Calculated properties

With r²SCAN+SOC, we obtain for rhombohedral Hf2W3 intermetallic in R-3m, #166 a computed band-gap energy of 0.00 eV.
Calculations on RuCu5 in Pm with DFT (PBEsol) yield a mean density of states in a window of roughly ±0.4 eV centred on EF of 0.527 states/eV per atom, a Voigt–Reuss–Hill shear modulus of 63.94 GPa, a Young's modulus (Voigt–Reuss–Hill average) of 172.5 GPa, a Poisson's ratio (Voigt–Reuss–Hill average) of 0.349, a polycrystalline longitudinal sound velocity of 5.297 km/s and a shear sound speed (polycrystalline) of 2.550 km/s.